formula  symmetry  system  theory  result
Nb2CoIrNi8  P-4m2  -  optPBE-vdW  density of states within about 0.4 eV of the Fermi level 1.049 states/eV per atom; spin polarisation near the Fermi level -24.88 %; largest spin moment on one atom 1.426 μB
CaPbO3  Pnma  (0 0 1) surface plane, 11.3 Å film  MACE-MPA-0 (machine-learned potential)  surface energy 0.86 J/m2
Zr5SbP2  I4/mcm  -  r²SCAN  states at the Fermi level per eV per atom of its element (Zr 4d) 0.60; states at the Fermi level per eV per atom of its element (Sb 5s) 0.010; states at the Fermi level per eV per atom of its element (Sb 5p) 0.049; states at the Fermi level per eV per atom of its element (P 3p) 0.095
Ba2MgAu3Sn4  P-4m2  -  r²SCAN  calculated band gap with spin-orbit coupling 0.00 eV
PdPtAuB  R3m  -  r²SCAN  interband ε2 (0.5 eV) 22; interband ε2 (0.75 eV) 9.5; interband ε2 (1 eV) 24; interband ε2 (1.25 eV) 32; interband ε2 (1.5 eV) 30; interband ε2 (2 eV) 18
LaTeF  P6_3/mmc  -  r²SCAN  calculated band gap 1.27 eV
Tl3Bi2ScTe6  C2/m  -  r2SCAN+rVV10  electron density of states mass 1.0 m_e; effective density of conduction states at 300 K 2.7e+19 per cm³; distance to the next conduction band 0.07 eV; hole mass 0.56 m_e; hole density of states mass 0.91 m_e; effective density of valence states at 300 K 2.2e+19 per cm³
HfZrO4  I41md  (001) surface, ending in 2 O over HfZr  r²SCAN  mean surface energy 1.43 J/m²; filled surface states above valence top 0.70 eV; empty surface states below conduction bottom 0.12 eV; mean tensile surface stress averaged over directions 2.5 N/m